Computed values

DFT-r2SCAN predicts that tetragonal La2CuGa3Al4 [P-4m2, no. 115] has an orbital-resolved DOS at EF for La 5d (eV⁻¹ per La atom) of 0.35, an orbital-resolved DOS at EF for La 4f (eV⁻¹ per La atom) of 0.085, an orbital-resolved DOS at EF for Cu 3d (eV⁻¹ per Cu atom) of 0.043, an orbital-resolved DOS at EF for Ga 4s (eV⁻¹ per Ga atom) of 0.031, an orbital-resolved DOS at EF for Ga 4p (eV⁻¹ per Ga atom) of 0.18 and an orbital-resolved DOS at EF for Al 3p (eV⁻¹ per Al atom) of 0.11.
DFT-r2SCAN predicts that monoclinic Mo2N3 [Cm, no. 8] has an orbital-resolved DOS at EF for Mo 4d (eV⁻¹ per Mo atom) of 0.056 and an orbital-resolved DOS at EF for N 2p (eV⁻¹ per N atom) of 0.018.
DFT-r2SCAN gives hexagonal Y2Ni3Ga6 [P-62m, no. 189] an orbital-resolved DOS at EF for Y 4d (eV⁻¹ per Y atom) of 0.63, an orbital-resolved DOS at EF for Ni 3d (eV⁻¹ per Ni atom) of 0.48, an orbital-resolved DOS at EF for Ga 4s (eV⁻¹ per Ga atom) of 0.040 and an orbital-resolved DOS at EF for Ga 4p (eV⁻¹ per Ga atom) of 0.37.
DFT-r2SCAN predicts that tetragonal Pd5Pt4Ge4 [I4/m, no. 87] has an orbital-resolved DOS at EF for Pd 4d (eV⁻¹ per Pd atom) of 0.21, an orbital-resolved DOS at EF for Pt 5d (eV⁻¹ per Pt atom) of 0.22, an orbital-resolved DOS at EF for Ge 4s (eV⁻¹ per Ge atom) of 0.054 and an orbital-resolved DOS at EF for Ge 4p (eV⁻¹ per Ge atom) of 0.25.